Simulation summary

r2SCAN predicts that KNaCdTe2 (P2/m) has a unit-cell volume (10 atoms) of 348.0 Å³ and a volume per atom of 34.80 Å³.

PET-OMat-S (machine-learned potential) gives MnCo2Al3 (P4/mmm) a volume of the conventional unit cell (Z = 1) of 72.39 Å³ and a volume per atom of 12.06 Å³.

r2SCAN predicts that HfWTi2C4 (Pmmm, no. 47) has a unit cell volume of 85.86 Å³ and a number of atoms in the cell of 8.

PBEsol gives In5P4As (R-3m, no. 166) a volume of the unit cell (hexagonal axes) of 623.1 Å³ and a number of atoms in the cell of 30.